Ti2WRu [P4/mmm]; r2SCAN; field gradient Vzz (Ru) -2.87 ×10²¹ V/m²; field gradient's asymmetry (Ru) 0.00; quadrupole coupling size (Ru) 32.0 MHz; highest NQR line (Ru) 9.59 MHz
PdY2Zn [P4/mmm]; r2SCAN; field gradient Vzz (Y) 2.21 ×10²¹ V/m²; field gradient's asymmetry (Y) 0.23; field gradient Vzz (Pd) 2.54 ×10²¹ V/m²; field gradient's asymmetry (Pd) 0.00; quadrupole coupling size (Pd) 40.6 MHz; highest NQR line (Pd) 12.2 MHz
LiMo2O8Sb [C2/c]; r2SCAN; field gradient Vzz (Li) -0.048 ×10²¹ V/m²; field gradient's asymmetry (Li) 0.64; quadrupole coupling size (Li) 0.047 MHz; highest NQR line (Li) 0.025 MHz; field gradient Vzz (Mo) -10.4 ×10²¹ V/m²; field gradient's asymmetry (Mo) 0.54
ordered In0.25Ga0.75Sb [P-43m]; r²SCAN+rVV10; field gradient Vzz (In) 0.00 ×10²¹ V/m²; field gradient Vzz (Ga) -0.67 ×10²¹ V/m²; field gradient's asymmetry (Ga) 0.00; quadrupole coupling size (Ga) 2.78 MHz; highest NQR line (Ga) 1.39 MHz; field gradient Vzz (Sb) -4.22 ×10²¹ V/m²
Ba4ZnGa3 [Pmm2]; r2SCAN; field gradient Vzz (Zn) -8.11 ×10²¹ V/m²; field gradient's asymmetry (Zn) 0.19; quadrupole coupling size (Zn) 23.9 MHz; highest NQR line (Zn) 7.13 MHz
CaF6Ge [R-3]; r2SCAN; field gradient Vzz (Ca) -0.47 ×10²¹ V/m²; field gradient's asymmetry (Ca) 0.00; quadrupole coupling size (Ca) 0.463 MHz; highest NQR line (Ca) 0.099 MHz; field gradient Vzz (Ge) -0.31 ×10²¹ V/m²; field gradient's asymmetry (Ge) 0.00
Ca8Ir2Ga [C2/m]; r2SCAN; field gradient Vzz (Ga) -0.99 ×10²¹ V/m²; field gradient's asymmetry (Ga) 0.11; quadrupole coupling size (Ga) 4.09 MHz; highest NQR line (Ga) 2.05 MHz
Fe2O9Se3 [P6_3/m]; r²SCAN+U; field gradient Vzz (Fe) 1.19 ×10²¹ V/m²; field gradient's asymmetry (Fe) 0.00; field gradient Vzz (Se) -36.3 ×10²¹ V/m²; field gradient's asymmetry (Se) 0.04
CrO4Sc [C222_1]; r²SCAN+U; field gradient Vzz (Sc) 2.39 ×10²¹ V/m²; field gradient's asymmetry (Sc) 0.45; quadrupole coupling size (Sc) 12.7 MHz; highest NQR line (Sc) 2.67 MHz; field gradient Vzz (Cr) 7.63 ×10²¹ V/m²; field gradient's asymmetry (Cr) 0.43
KPb2Pt2 [C2/m]; r2SCAN; field gradient Vzz (K) -2.88 ×10²¹ V/m²; field gradient's asymmetry (K) 0.35; quadrupole coupling size (K) 4.21 MHz; highest NQR line (K) 2.14 MHz; field gradient Vzz (Pb) 19.6 ×10²¹ V/m²; field gradient's asymmetry (Pb) 0.12
I12K2La6Os [P2_1/c]; r²SCAN+rVV10; field gradient Vzz (K) -0.92 ×10²¹ V/m²; field gradient's asymmetry (K) 0.59; quadrupole coupling size (K) 1.35 MHz; highest NQR line (K) 0.712 MHz
Br7CsIn2Sn2 [Imm2]; r²SCAN+rVV10; field gradient Vzz (Cs) -4.29 ×10²¹ V/m²; field gradient's asymmetry (Cs) 0.49; quadrupole coupling size (Cs) 0.356 MHz; highest NQR line (Cs) 0.074 MHz; field gradient Vzz (In) -4.41 ×10²¹ V/m²; field gradient's asymmetry (In) 0.68
BaP2Pd4 [P4_2/mnm]; r2SCAN; field gradient Vzz (Ba) 13.7 ×10²¹ V/m²; field gradient's asymmetry (Ba) 0.15; quadrupole coupling size (Ba) 78.3 MHz; highest NQR line (Ba) 39.3 MHz; field gradient Vzz (P) -5.21 ×10²¹ V/m²; field gradient's asymmetry (P) 0.42
MnO8PbS2 [P4_32_12]; r²SCAN+U; field gradient Vzz (Pb) 15.1 ×10²¹ V/m²; field gradient's asymmetry (Pb) 0.52; field gradient Vzz (Mn) -2.06 ×10²¹ V/m²; field gradient's asymmetry (Mn) 0.96; quadrupole coupling size (Mn) 16.4 MHz; highest NQR line (Mn) 4.38 MHz
BiMgNi [P4/nmm]; r2SCAN; field gradient Vzz (Mg) 0.31 ×10²¹ V/m²; field gradient's asymmetry (Mg) 0.00; quadrupole coupling size (Mg) 1.47 MHz; highest NQR line (Mg) 0.442 MHz; field gradient Vzz (Ni) 1.07 ×10²¹ V/m²; field gradient's asymmetry (Ni) 0.00
Cu4KS3 [P4/mmm]; r2SCAN; field gradient Vzz (K) -0.60 ×10²¹ V/m²; field gradient's asymmetry (K) 0.00; quadrupole coupling size (K) 0.880 MHz; highest NQR line (K) 0.440 MHz; field gradient Vzz (Cu) -3.95 ×10²¹ V/m²; field gradient's asymmetry (Cu) 0.16
BaCaIn2Pd2 [P-3m1]; r2SCAN; field gradient Vzz (Ba) -5.21 ×10²¹ V/m²; field gradient's asymmetry (Ba) 0.00; quadrupole coupling size (Ba) 29.7 MHz; highest NQR line (Ba) 14.9 MHz; field gradient Vzz (Ca) 2.57 ×10²¹ V/m²; field gradient's asymmetry (Ca) 0.00
Nb3MnIr4 [Pmma]; r2SCAN; field gradient Vzz (Mn) -1.49 ×10²¹ V/m²; field gradient's asymmetry (Mn) 0.43; quadrupole coupling size (Mn) 11.9 MHz; highest NQR line (Mn) 3.46 MHz
K2Zn2Si8O19 [C2]; r2SCAN; field gradient Vzz (K) -1.54 ×10²¹ V/m²; field gradient's asymmetry (K) 0.53; quadrupole coupling size (K) 2.25 MHz; highest NQR line (K) 1.18 MHz; field gradient Vzz (Zn) -5.37 ×10²¹ V/m²; field gradient's asymmetry (Zn) 0.64
Sc2AgAl [P4/mmm]; r2SCAN; field gradient Vzz (Sc) -0.17 ×10²¹ V/m²; field gradient's asymmetry (Sc) 0.00; quadrupole coupling size (Sc) 0.898 MHz; highest NQR line (Sc) 0.192 MHz; field gradient Vzz (Ag) 1.05 ×10²¹ V/m²; field gradient's asymmetry (Ag) 0.00
HfTaN2 [Pbcm]; r2SCAN; field gradient Vzz (Hf) -4.07 ×10²¹ V/m²; field gradient's asymmetry (Hf) 0.37; quadrupole coupling size (Hf) 331 MHz; highest NQR line (Hf) 70.0 MHz; field gradient Vzz (Ta) -4.82 ×10²¹ V/m²; field gradient's asymmetry (Ta) 0.44
Au2CeSi2 [I4/mmm]; r2SCAN; field gradient Vzz (Si) 0.78 ×10²¹ V/m²; field gradient's asymmetry (Si) 0.39
AuCsP2S7 [C2/c]; r²SCAN+rVV10; field gradient Vzz (Cs) 4.07 ×10²¹ V/m²; field gradient's asymmetry (Cs) 0.58; quadrupole coupling size (Cs) 0.337 MHz; highest NQR line (Cs) 0.070 MHz; field gradient Vzz (P) -4.25 ×10²¹ V/m²; field gradient's asymmetry (P) 0.41
MgRh5 [Cmmm]; r2SCAN; field gradient Vzz (Mg) -0.06 ×10²¹ V/m²; field gradient's asymmetry (Mg) 0.08; quadrupole coupling size (Mg) 0.311 MHz; highest NQR line (Mg) 0.093 MHz
Ca2Rh2Sb [C2/c]; r2SCAN; field gradient Vzz (Ca) 2.90 ×10²¹ V/m²; field gradient's asymmetry (Ca) 0.93; quadrupole coupling size (Ca) 2.86 MHz; highest NQR line (Ca) 0.557 MHz; field gradient Vzz (Rh) -8.38 ×10²¹ V/m²; field gradient's asymmetry (Rh) 0.49
Ni2PtSn6 [P-31m]; r2SCAN; field gradient Vzz (Ni) -1.40 ×10²¹ V/m²; field gradient's asymmetry (Ni) 0.00; quadrupole coupling size (Ni) 5.50 MHz; highest NQR line (Ni) 2.75 MHz; field gradient Vzz (Sn) -14.0 ×10²¹ V/m²; field gradient's asymmetry (Sn) 0.74
AsCuO4Tl2 [P2_1]; r2SCAN; field gradient Vzz (Cu) -9.31 ×10²¹ V/m²; field gradient's asymmetry (Cu) 0.31; quadrupole coupling size (Cu) 49.5 MHz; highest NQR line (Cu) 25.1 MHz; field gradient Vzz (As) 4.87 ×10²¹ V/m²; field gradient's asymmetry (As) 0.62
NP3V5 [P6_3/mcm]; r2SCAN; field gradient Vzz (P) 5.78 ×10²¹ V/m²; field gradient's asymmetry (P) 0.48; field gradient Vzz (N) -0.49 ×10²¹ V/m²; field gradient's asymmetry (N) 0.00; quadrupole coupling size (N) 0.242 MHz; highest NQR line (N) 0.181 MHz
Ca2Rh3Al [R-3m]; r2SCAN; field gradient Vzz (Ca) 0.53 ×10²¹ V/m²; field gradient's asymmetry (Ca) 0.00; quadrupole coupling size (Ca) 0.527 MHz; highest NQR line (Ca) 0.113 MHz; field gradient Vzz (Rh) -8.90 ×10²¹ V/m²; field gradient's asymmetry (Rh) 0.44
Ba2F2O2 [C2/m]; r2SCAN; field gradient Vzz (Ba) 6.17 ×10²¹ V/m²; field gradient's asymmetry (Ba) 0.54; quadrupole coupling size (Ba) 35.2 MHz; highest NQR line (Ba) 18.4 MHz; field gradient Vzz (O) 29.7 ×10²¹ V/m²; field gradient's asymmetry (O) 0.10
CsHI4 [P-1]; r²SCAN+rVV10; field gradient Vzz (Cs) 4.16 ×10²¹ V/m²; field gradient's asymmetry (Cs) 0.34; quadrupole coupling size (Cs) 0.345 MHz; highest NQR line (Cs) 0.073 MHz; field gradient Vzz (H) 1.11 ×10²¹ V/m²; field gradient's asymmetry (H) 0.02
F7SiY [P2_1]; r2SCAN; field gradient Vzz (Y) -5.99 ×10²¹ V/m²; field gradient's asymmetry (Y) 0.75; field gradient Vzz (Si) 0.45 ×10²¹ V/m²; field gradient's asymmetry (Si) 0.52